Ag2HgGeTe3S (Cm) by r²SCAN+rVV10 -> conduction-band density-of-states effective mass 0.16 m_0, effective density of states in the conduction band at 300 K 1.6e+18 cm⁻³, energy distance from the lowest conduction band to the next 1.08 eV, hole effective mass mp* 0.43 m_0, m*_DOS,h 0.72 m_0, 300 K effective density of valence-band states NV 1.5e+19 cm⁻³
DyWB4 (Pbam) by DFT-r2SCAN -> conduction-band density-of-states effective mass 1.6 m_0, effective density of states in the conduction band at 300 K 5.3e+19 cm⁻³, energy distance from the lowest conduction band to the next 0.12 eV, hole effective mass mp* 0.36 m_0, m*_DOS,h 1.1 m_0, 300 K effective density of valence-band states NV 3.1e+19 cm⁻³
C3H4LiN7O (P-1) by r²SCAN+rVV10 -> conduction-band density-of-states effective mass 2.0 m_0, effective density of states in the conduction band at 300 K 7.2e+19 cm⁻³, energy distance from the lowest conduction band to the next 0.37 eV, hole effective mass mp* 4.4 m_0, m*_DOS,h 9.3 m_0, 300 K effective density of valence-band states NV 7.1e+20 cm⁻³
Ba2ScUO6 (Fm-3m) by r²SCAN+U -> conduction-band density-of-states effective mass 10 m_0, effective density of states in the conduction band at 300 K 8.5e+20 cm⁻³, energy difference from the first conduction band to the next with the same spin 0.00 eV, m*_DOS,h 35 m_0, 300 K effective density of valence-band states NV 5.3e+21 cm⁻³, E(VB) − E(VB−1) in the spin channel of the valence-band maximum 1.26 eV
KNaCuP2O7 (P2_1/c) by DFT-r2SCAN -> conduction-band density-of-states effective mass 27 m_0, effective density of states in the conduction band at 300 K 3.5e+21 cm⁻³, energy difference from the first conduction band to the next with the same spin 0.00 eV, m*_DOS,h 26 m_0, 300 K effective density of valence-band states NV 3.4e+21 cm⁻³, E(VB) − E(VB−1) in the spin channel of the valence-band maximum 0.00 eV
Cu2NiMn3(PO4)6 (P1) by r²SCAN+U -> conduction-band density-of-states effective mass 8.1 m_0, effective density of states in the conduction band at 300 K 5.8e+20 cm⁻³, energy difference from the first conduction band to the next with the same spin 0.38 eV, hole effective mass mp* 10 m_0, m*_DOS,h 6.7 m_0, 300 K effective density of valence-band states NV 4.3e+20 cm⁻³
C14H9F3N3 (P-1) by r²SCAN+rVV10 -> conduction-band density-of-states effective mass 16 m_0, effective density of states in the conduction band at 300 K 1.6e+21 cm⁻³, energy difference from the first conduction band to the next with the same spin 0.00 eV, m*_DOS,h 12 m_0, 300 K effective density of valence-band states NV 1.1e+21 cm⁻³, E(VB) − E(VB−1) in the spin channel of the valence-band maximum 0.02 eV
Zr2FePdBi2 (I-42d) by DFT-r2SCAN -> conduction-band density-of-states effective mass 1.5 m_0, effective density of states in the conduction band at 300 K 4.7e+19 cm⁻³, energy distance from the lowest conduction band to the next 0.00 eV, hole effective mass mp* 1.8 m_0, m*_DOS,h 5.8 m_0, 300 K effective density of valence-band states NV 3.5e+20 cm⁻³
VN3S2Br2 (P-1) by r²SCAN+rVV10 -> conduction-band density-of-states effective mass 11 m_0, effective density of states in the conduction band at 300 K 9.4e+20 cm⁻³, energy distance from the lowest conduction band to the next 0.01 eV, hole effective mass mp* 2.7 m_0, m*_DOS,h 4.0 m_0, 300 K effective density of valence-band states NV 2e+20 cm⁻³
CaWF5 (P2_1/c) by r²SCAN+U -> conduction-band density-of-states effective mass 0.41 m_0, effective density of states in the conduction band at 300 K 6.6e+18 cm⁻³, energy difference from the first conduction band to the next with the same spin 0.50 eV, exchange splitting between the conduction band minima of the two spin channels 0.29 eV, m*_DOS,h 18 m_0, 300 K effective density of valence-band states NV 2e+21 cm⁻³
Cs2NaAsBr6 (Fm-3m) by r²SCAN+rVV10 -> conduction-band density-of-states effective mass 1.1 m_0, effective density of states in the conduction band at 300 K 2.9e+19 cm⁻³, energy distance from the lowest conduction band to the next 1.07 eV, hole effective mass mp* 2.2 m_0, m*_DOS,h 7.3 m_0, 300 K effective density of valence-band states NV 4.9e+20 cm⁻³
C6H10O (P2_12_12_1) by r²SCAN+rVV10 -> conduction-band density-of-states effective mass 11 m_0, effective density of states in the conduction band at 300 K 9.5e+20 cm⁻³, energy distance from the lowest conduction band to the next 0.00 eV, hole effective mass mp* 5.6 m_0, m*_DOS,h 9.2 m_0, 300 K effective density of valence-band states NV 7e+20 cm⁻³
Cs2NaTiOF5 (I4mm) by DFT-r2SCAN -> conduction-band density-of-states effective mass 20 m_0, effective density of states in the conduction band at 300 K 2.2e+21 cm⁻³, energy distance from the lowest conduction band to the next 0.71 eV, hole effective mass mp* 4.1 m_0, m*_DOS,h 18 m_0, 300 K effective density of valence-band states NV 2e+21 cm⁻³
Be2Am2GeO7 (P-42_1m) by DFT-r2SCAN -> conduction-band density-of-states effective mass 9.3 m_0, effective density of states in the conduction band at 300 K 7.2e+20 cm⁻³, energy difference from the first conduction band to the next with the same spin 0.00 eV, exchange splitting between the conduction band minima of the two spin channels 2.29 eV, hole effective mass mp* 25 m_0, m*_DOS,h 18 m_0
gallium trichloride (GaCl3) (C2/m) by r²SCAN+rVV10 -> conduction-band density-of-states effective mass 0.63 m_0, effective density of states in the conduction band at 300 K 1.2e+19 cm⁻³, energy distance from the lowest conduction band to the next 0.20 eV, hole effective mass mp* 4.1 m_0, m*_DOS,h 7.4 m_0, 300 K effective density of valence-band states NV 5e+20 cm⁻³
Cs2Cu2NpSe4 (C2/m) by r²SCAN+rVV10 -> conduction-band density-of-states effective mass 6.8 m_0, effective density of states in the conduction band at 300 K 4.5e+20 cm⁻³, energy difference from the first conduction band to the next with the same spin 0.01 eV, hole effective mass mp* 1.1 m_0, m*_DOS,h 2.8 m_0, 300 K effective density of valence-band states NV 1.2e+20 cm⁻³
Ba6Mn5OS15 (C222_1) by DFT-r2SCAN -> conduction-band density-of-states effective mass 3.4 m_0, effective density of states in the conduction band at 300 K 1.6e+20 cm⁻³, energy difference from the first conduction band to the next with the same spin 0.00 eV, hole effective mass mp* 1.5 m_0, m*_DOS,h 3.1 m_0, 300 K effective density of valence-band states NV 1.4e+20 cm⁻³
calcium-ferrite-type CaGa2O4 by DFT-r2SCAN -> conduction-band density-of-states effective mass 0.32 m_0, effective density of states in the conduction band at 300 K 4.6e+18 cm⁻³, energy distance from the lowest conduction band to the next 1.20 eV, hole effective mass mp* 4.5 m_0, m*_DOS,h 11 m_0, 300 K effective density of valence-band states NV 9.1e+20 cm⁻³
C26H27NO4 (P1) by r²SCAN+rVV10 -> conduction-band density-of-states effective mass 7.1 m_0, effective density of states in the conduction band at 300 K 4.8e+20 cm⁻³, energy distance from the lowest conduction band to the next 0.02 eV, hole effective mass mp* 43 m_0, m*_DOS,h 14 m_0, 300 K effective density of valence-band states NV 1.3e+21 cm⁻³
C16H16BFeP (P-1) by r²SCAN+rVV10 -> conduction-band density-of-states effective mass 11 m_0, effective density of states in the conduction band at 300 K 8.8e+20 cm⁻³, energy distance from the lowest conduction band to the next 0.01 eV, m*_DOS,h 15 m_0, 300 K effective density of valence-band states NV 1.5e+21 cm⁻³, energy separation between the two highest valence bands 0.01 eV
Ho5Tc2O12 (C2/m) by DFT-r2SCAN -> conduction-band density-of-states effective mass 8.4 m_0, effective density of states in the conduction band at 300 K 6.2e+20 cm⁻³, energy difference from the first conduction band to the next with the same spin 0.93 eV, hole effective mass mp* 4.4 m_0, m*_DOS,h 5.4 m_0, 300 K effective density of valence-band states NV 3.1e+20 cm⁻³
Cu2CoBr4 (I-42m) by r²SCAN+U+rVV10 -> conduction-band density-of-states effective mass 7.1 m_0, effective density of states in the conduction band at 300 K 4.8e+20 cm⁻³, energy difference from the first conduction band to the next with the same spin 0.00 eV, hole effective mass mp* 4.8 m_0, m*_DOS,h 8.1 m_0, 300 K effective density of valence-band states NV 5.8e+20 cm⁻³
Bi2P4O13 (C2/c) by DFT-r2SCAN -> conduction-band density-of-states effective mass 5.0 m_0, effective density of states in the conduction band at 300 K 2.8e+20 cm⁻³, energy distance from the lowest conduction band to the next 0.06 eV, hole effective mass mp* 3.7 m_0, m*_DOS,h 4.4 m_0, 300 K effective density of valence-band states NV 2.3e+20 cm⁻³
Ba2YCoO5 (P2_1) by r²SCAN+U -> conduction-band density-of-states effective mass 13 m_0, effective density of states in the conduction band at 300 K 1.1e+21 cm⁻³, energy difference from the first conduction band to the next with the same spin 0.00 eV, hole effective mass mp* 25 m_0, m*_DOS,h 17 m_0, 300 K effective density of valence-band states NV 1.8e+21 cm⁻³